According to PET-OMat-S (machine-learned potential), In4GaP2Sb3 (space group R3m) has a unit cell volume (hexagonal axes, 30 atoms) of 930.4 Å³.